Calculations on FrSrAs [P4/nmm, tetragonal] with r2SCAN+rVV10 shifted to the HSE06 gap yield a theoretical onset above band gap of 0.63 eV, an onset of direct absorption at 10 per μm of 2.36 eV, a direct absorption at 589 nm of 3.7 per μm and an efficiency of an ideal solar cell 0.5 μm thick by direct absorption of 14.3 %.
Calculations on AgAuCl4 [C2/c] with r2SCAN+rVV10 shifted to the HSE06 gap yield a theoretical onset above band gap of 0.41 eV, an onset of direct absorption at 10 per μm of 2.47 eV, a direct absorption at 589 nm of 0.28 per μm and an efficiency of an ideal solar cell 0.5 μm thick by direct absorption of 15.2 %.
With r2SCAN shifted to the HSE06 gap, we obtain for IrSb2 [P2_1/c, monoclinic] a theoretical onset above band gap of 0.52 eV, an onset of direct absorption at 10 per μm of 1.45 eV, a direct absorption at 589 nm of 33 per μm and an efficiency of an ideal solar cell 0.5 μm thick by direct absorption of 16.3 %.
With r2SCAN+rVV10 shifted to the HSE06 gap, we obtain for Pt2SnS6 [C2/m] a theoretical onset above band gap of 0.33 eV, an onset of direct absorption at 10 per μm of 2.54 eV, a direct absorption at 589 nm of 0.00 per μm and an efficiency of an ideal solar cell 0.5 μm thick by direct absorption of 14.1 %.
Calculations on RaPb4Se5 [Immm] with r2SCAN shifted to the HSE06 gap + spin-orbit coupling yield a theoretical onset above band gap of 0.14 eV, an onset of direct absorption at 10 per μm of 1.61 eV, a direct absorption at 589 nm of 36 per μm and an efficiency of an ideal solar cell 0.5 μm thick by direct absorption of 24.2 %.
Calculations on SrPmAgS3 [P2_1/m, monoclinic] with r2SCAN shifted to the HSE06 gap (remark: 4f levels left out) yield a theoretical onset above band gap of 0.82 eV, an onset of direct absorption at 10 per μm of 3.61 eV, a direct absorption at 589 nm of 0.0094 per μm and an efficiency of an ideal solar cell 0.5 μm thick by direct absorption of 7.8 %.
Calculations on LaAuOS [Cmme, orthorhombic] with r2SCAN shifted to the HSE06 gap yield a theoretical onset above band gap of 0.13 eV, an onset of direct absorption at 10 per μm of 2.82 eV, a direct absorption at 589 nm of 3.6 per μm and an efficiency of an ideal solar cell 0.5 μm thick by direct absorption of 25.1 %.
Calculations on Cs2NaLi3Sb2 [Pm, monoclinic] with r2SCAN+rVV10 shifted to the HSE06 gap yield a theoretical onset above band gap of 0.47 eV, an onset of direct absorption at 10 per μm of 2.33 eV, a direct absorption at 589 nm of 5.4 per μm and an efficiency of an ideal solar cell 0.5 μm thick by direct absorption of 22.3 %.
With r2SCAN+U shifted to the HSE06 gap, we obtain for ZnMo2O4 [P-1, triclinic] a theoretical onset above band gap of 0.06 eV, an onset of direct absorption at 10 per μm of 1.45 eV, a direct absorption at 589 nm of 28 per μm and an efficiency of an ideal solar cell 0.5 μm thick by direct absorption of 30.6 %.
With r2SCAN+rVV10 shifted to the HSE06 gap, we obtain for CsKTiSe3 [C2/m, monoclinic] a theoretical onset above band gap of 0.11 eV, an onset of direct absorption at 10 per μm of 3.08 eV, a direct absorption at 589 nm of 0.094 per μm and an efficiency of an ideal solar cell 0.5 μm thick by direct absorption of 17.5 %.
Calculations on NaTl2PS4 [I-42m] with r2SCAN+rVV10 shifted to the HSE06 gap yield a theoretical onset above band gap of 0.39 eV, an onset of direct absorption at 10 per μm of 2.87 eV, a direct absorption at 589 nm of 0.029 per μm and an efficiency of an ideal solar cell 0.5 μm thick by direct absorption of 12.9 %.
With r2SCAN+U shifted to the HSE06 gap, we obtain for NiMnTeO6 [P4_2nm, tetragonal] a theoretical onset above band gap of 0.17 eV, an onset of direct absorption at 10 per μm of 2.47 eV, a direct absorption at 589 nm of 6.0 per μm and an efficiency of an ideal solar cell 0.5 μm thick by direct absorption of 23.3 %.
Calculations on Ag2B2Se3S [C2, monoclinic] with r2SCAN shifted to the HSE06 gap yield a theoretical onset above band gap of 0.43 eV, an onset of direct absorption at 10 per μm of 3.43 eV, a direct absorption at 589 nm of 0.00 per μm and an efficiency of an ideal solar cell 0.5 μm thick by direct absorption of 5.9 %.
With r2SCAN+rVV10 shifted to the HSE06 gap, we obtain for KLuPo2 [P6_3/mmc, hexagonal] a theoretical onset above band gap of 0.55 eV, an onset of direct absorption at 10 per μm of 2.61 eV, a direct absorption at 589 nm of 0.00 per μm and an efficiency of an ideal solar cell 0.5 μm thick by direct absorption of 12.2 %.
Calculations on SbNS2F6 [C2/m, monoclinic] with r2SCAN+rVV10 shifted to the HSE06 gap yield a theoretical onset above band gap of 0.02 eV, an onset of direct absorption at 10 per μm of 3.49 eV, a direct absorption at 589 nm of 0.00 per μm and an efficiency of an ideal solar cell 0.5 μm thick by direct absorption of 1.5 %.
With r2SCAN shifted to the HSE06 gap, we obtain for RbCuPdSe5 [P2_1/m, monoclinic] a theoretical onset above band gap of 0.08 eV, an onset of direct absorption at 10 per μm of 2.05 eV, a direct absorption at 589 nm of 13 per μm and an efficiency of an ideal solar cell 0.5 μm thick by direct absorption of 24.6 %.
With r2SCAN shifted to the HSE06 gap, we obtain for Ba3Fe2O5Te [P4/mmm] a theoretical onset above band gap of 0.07 eV, an onset of direct absorption at 10 per μm of 2.87 eV, a direct absorption at 589 nm of 2.4 per μm and an efficiency of an ideal solar cell 0.5 μm thick by direct absorption of 23.1 %.
Calculations on Li2CrTiO4 [Pnma] with r2SCAN+U shifted to the HSE06 gap yield a theoretical onset above band gap of 0.36 eV, an onset of direct absorption at 10 per μm of 2.37 eV, a direct absorption at 589 nm of 0.057 per μm and an efficiency of an ideal solar cell 0.5 μm thick by direct absorption of 15.5 %.
Calculations on NiMnSe2 [P-3m1, trigonal] with r2SCAN shifted to the HSE06 gap yield a theoretical onset above band gap of 0.39 eV, an onset of direct absorption at 10 per μm of 1.82 eV, a direct absorption at 589 nm of 26 per μm and an efficiency of an ideal solar cell 0.5 μm thick by direct absorption of 20.7 %.
Calculations on CuNiSbSe3 [P2_12_12_1, orthorhombic] with r2SCAN shifted to the HSE06 gap yield a theoretical onset above band gap of 0.21 eV, an onset of direct absorption at 10 per μm of 1.52 eV, a direct absorption at 589 nm of 57 per μm and an efficiency of an ideal solar cell 0.5 μm thick by direct absorption of 28.4 %.
With r2SCAN+rVV10 shifted to the HSE06 gap, we obtain for Cs2UAs2S6 [C2/m, monoclinic] a theoretical onset above band gap of 0.24 eV, an onset of direct absorption at 10 per μm of 2.21 eV, a direct absorption at 589 nm of 2.8 per μm and an efficiency of an ideal solar cell 0.5 μm thick by direct absorption of 18.9 %.
Calculations on K3TaTeSe3 [R3m] with r2SCAN+rVV10 shifted to the HSE06 gap yield a theoretical onset above band gap of 0.00 eV, an onset of direct absorption at 10 per μm of 2.94 eV, a direct absorption at 589 nm of 0.00 per μm and an efficiency of an ideal solar cell 0.5 μm thick by direct absorption of 8.1 %.
With r2SCAN+U shifted to the HSE06 gap, we obtain for Fe12O13 [P1, triclinic] a theoretical onset above band gap of 0.02 eV, an onset of direct absorption at 10 per μm of 2.38 eV, a direct absorption at 589 nm of 6.1 per μm and an efficiency of an ideal solar cell 0.5 μm thick by direct absorption of 21.8 %.
Calculations on BaNiPaS3 [Cmcm] with r2SCAN shifted to the HSE06 gap yield a theoretical onset above band gap of 0.01 eV, an onset of direct absorption at 10 per μm of 0.93 eV, a direct absorption at 589 nm of 35 per μm and an efficiency of an ideal solar cell 0.5 μm thick by direct absorption of 18.5 %.
With r2SCAN+rVV10 shifted to the HSE06 gap, we obtain for Cs3K2AgBi2 [R-3m, rhombohedral] a theoretical onset above band gap of 0.40 eV, an onset of direct absorption at 10 per μm of 2.00 eV, a direct absorption at 589 nm of 13 per μm and an efficiency of an ideal solar cell 0.5 μm thick by direct absorption of 20.9 %.
Calculations on Er2GeCl2 [P-3m1] with r2SCAN+rVV10 shifted to the HSE06 gap (remark: 4f levels left out) yield a theoretical onset above band gap of 0.57 eV, an onset of direct absorption at 10 per μm of 1.00 eV, a direct absorption at 589 nm of 37 per μm and an efficiency of an ideal solar cell 0.5 μm thick by direct absorption of 5.8 %.
With r2SCAN+rVV10 shifted to the HSE06 gap, we obtain for MgSb4Se7 [P-3m1, trigonal] a theoretical onset above band gap of 0.42 eV, an onset of direct absorption at 10 per μm of 1.41 eV, a direct absorption at 589 nm of 34 per μm and an efficiency of an ideal solar cell 0.5 μm thick by direct absorption of 12.3 %.
With r2SCAN+rVV10 shifted to the HSE06 gap, we obtain for Ba4As2O [P2_1/m, monoclinic] a theoretical onset above band gap of 0.25 eV, an onset of direct absorption at 10 per μm of 1.95 eV, a direct absorption at 589 nm of 19 per μm and an efficiency of an ideal solar cell 0.5 μm thick by direct absorption of 25.8 %.
With r2SCAN+rVV10 shifted to the HSE06 gap, we obtain for Na2BiSnCl8 [P2/m, monoclinic] a theoretical onset above band gap of 0.05 eV, an onset of direct absorption at 10 per μm of 1.06 eV, a direct absorption at 589 nm of 0.00 per μm and an efficiency of an ideal solar cell 0.5 μm thick by direct absorption of 7.9 %.
With r2SCAN shifted to the HSE06 gap, we obtain for Li2PrNpO2Se2 [P4mm, tetragonal] (remark: 4f levels left out) a theoretical onset above band gap of 0.27 eV, an onset of direct absorption at 10 per μm of 2.79 eV, a direct absorption at 589 nm of 0.00 per μm and an efficiency of an ideal solar cell 0.5 μm thick by direct absorption of 13.4 %.
With r2SCAN+rVV10 shifted to the HSE06 gap, we obtain for C17H14Cl2O3 [P-1, triclinic] a theoretical onset above band gap of 0.02 eV, an onset of direct absorption at 10 per μm of 2.78 eV, a direct absorption at 589 nm of 0.00 per μm and an efficiency of an ideal solar cell 0.5 μm thick by direct absorption of 5.9 %.
Calculations on PrNdZn2Sb2O2 [P4mm, tetragonal] with r2SCAN shifted to the HSE06 gap (remark: 4f levels left out) yield a theoretical onset above band gap of 1.83 eV, an onset of direct absorption at 10 per μm of 2.75 eV, a direct absorption at 589 nm of 0.21 per μm and an efficiency of an ideal solar cell 0.5 μm thick by direct absorption of 3.6 %.